Simulation summary

Within PBEsol, YZrPt4 (space group F-43m) is found to have a volume of the conventional unit cell (24 atoms) of 424.3 Å³.

Within PBEsol, Cs4Fe2S5 (space group Cm, No. 8) (remark: not the ground state) is found to have a volume of the conventional unit cell of 821.1 Å³ and a number of atoms in the cell of 22.

KAg2SbS4 (space group I-42m) was studied in vdW-DF2, where its volume of the conventional unit cell (16 atoms) equals 451.5 Å³ and its volume per atom equals 28.22 Å³.

Within EAM (force field), PdFe (space group Pm-3m) (remark: not the ground state) is found to have a volume of the conventional unit cell (Z = 1) of 26.29 Å³.

Within WC, Na2PdI6 (space group Fm-3m, No. 225) is found to have a volume of the conventional unit cell of 1274 Å³ and a number of atoms in the cell of 36.

gallium nitride (space group P63/mmc, No. 194) was studied in PET-MAD-S 1.6 (machine-learned potential), where its volume of the conventional unit cell (4 atoms) equals 38.61 Å³.

Within r2SCAN+U, CrTiGeO6 (space group P42nm) is found to have a volume of the conventional unit cell (Z = 2) of 175.7 Å³.

BaMoS4 (space group I41/a) was studied in PBEsol, where its volume of the conventional unit cell (Z = 4) equals 652.1 Å³.

Within PBEsol, Ti2Cu2C (space group R-3m, No. 166) is found to have a volume of the conventional unit cell (hexagonal axes, 15 atoms) of 189.1 Å³ and a volume per atom of 12.61 Å³.

Within MACE-MPA-0+D3(BJ) (machine-learned potential), Ag4HgGe2S7 (space group Cc, No. 9) is found to have a volume of the conventional unit cell (56 atoms) of 1241 Å³.

Mg4AuZn (space group I422) was studied in r2SCAN, where its volume of the conventional unit cell equals 234.7 Å³ and its number of formula units Z equals 2.

FeNbN (space group P4/nmm, No. 129) was studied in r2SCAN, where its volume of the conventional unit cell equals 66.84 Å³ and its number of formula units Z equals 2.